Computed values

## cubic In2SiCl6 (space group Fm-3m, No. 225)
r2SCAN+rVV10 results
volume of the unit cell (Z = 4): 874.1 Å³
volume per atom: 24.28 Å³

## tetragonal BeZnPb2N4 (space group I-4, No. 82)
optPBE-vdW results
volume of the conventional unit cell: 219.7 Å³
number of atoms in the cell: 16

## orthorhombic lanthanum orthoferrite (space group Pnma, No. 62)
HSE06 hybrid DFT results
unit cell volume (Z = 4): 242.4 Å³

## orthorhombic Ca5Sc3 (space group Cmmm, No. 65)
DFT-LDA results
unit-cell volume: 478.0 Å³
number of formula units Z: 2

## hexagonal Y4P2Te3 (space group P-6m2, No. 187)
MACE-MPA-0 (machine-learned potential) results
unit cell volume (9 atoms): 277.4 Å³
volume per atom: 30.82 Å³

## tetragonal NdGa6 (space group P4/nbm, No. 125)
r2SCAN meta-GGA results
unit cell volume (14 atoms): 275.0 Å³

## tetragonal TaW4 (space group I4/m, No. 87)
PET-OMat-S (machine-learned potential) results
unit cell volume (Z = 2): 165.1 Å³

## rhombohedral ordered Cd0.4Zn0.6O (space group R3m, No. 160)
DFT (PBE) results
unit cell volume (hexagonal axes): 423.9 Å³
number of atoms in the cell: 30

## monoclinic InCl2Br (space group C2/m, No. 12)
PET-OMat-S+D3(BJ) (machine-learned potential) results
conventional cell volume: 453.8 Å³
number of formula units Z: 4
volume per atom: 28.36 Å³

## trigonal KAsF6 (potassium hexafluoroarsenate(V)) (space group P-31c, No. 163)
HSE06 hybrid DFT results
conventional cell volume: 295.4 Å³
number of formula units Z: 2
volume per atom: 18.46 Å³

## monoclinic Zn8Sn15GeO40 (space group Cm, No. 8)
r2SCANh results
unit cell volume: 1635 Å³
number of formula units Z: 2
volume per atom: 12.77 Å³

## tetragonal Rb3Ca2F7 (space group P42/mnm, No. 136)
r2SCAN meta-GGA results
volume of the unit cell: 899.5 Å³
number of atoms in the cell: 48

## rhombohedral Y2SiBr2 (space group R-3m, No. 166)
r2SCAN+D3(BJ) results
unit-cell volume (hexagonal axes, 15 atoms): 428.2 Å³

## monoclinic Ag2CdSnSTe3 (space group Cc, No. 9)
r2SCAN meta-GGA results
unit cell volume (32 atoms): 1003 Å³
volume per atom: 31.35 Å³

## tetragonal ZrMn3Pd12 (space group P4/mmm, No. 123)
SevenNet-0 (machine-learned potential) results
volume of the unit cell: 250.1 Å³
number of atoms in the cell: 16
volume per atom: 15.63 Å³

## orthorhombic TaNi2Pt (space group Cmcm, No. 63)
r2SCAN meta-GGA results
unit cell volume (16 atoms): 212.0 Å³
volume per atom: 13.25 Å³

## tetragonal MgMnGe (space group P4/nmm, No. 129)
r2SCAN+rVV10 results
volume of the unit cell: 104.0 Å³
number of atoms in the cell: 6
volume per atom: 17.34 Å³

## tetragonal Rb2ZnCl2Br2 (space group I4/mmm, No. 139)
r2SCAN meta-GGA results
unit-cell volume: 422.1 Å³
number of atoms in the cell: 14

## α-gallium orthophosphate
DFT (PBE) results
unit cell volume: 244.6 Å³
number of formula units Z: 3

## orthorhombic ordered Cd0.2Zn0.8Se0.6Te0.4 (space group Imm2, No. 44)
DFT (PBEsol) results
unit cell volume (20 atoms): 512.2 Å³

## trigonal ordered Mg0.5Cd0.25Hg0.25Te (space group P3m1, No. 156)
WC results
unit-cell volume (8 atoms): 277.1 Å³

## CuGaS2 (space group P63/mmc)
DFT (PBEsol) results
unit-cell volume: 151.7 Å³
number of atoms in the cell: 8
volume per atom: 18.96 Å³

## tetragonal Ba2CuZn4Ga3 (space group P-4m2, No. 115)
r2SCAN meta-GGA results
volume of the conventional unit cell (10 atoms): 215.2 Å³

## BaMgTe2 (space group P2/m)
HSEsol results
unit cell volume: 305.8 Å³
number of formula units Z: 2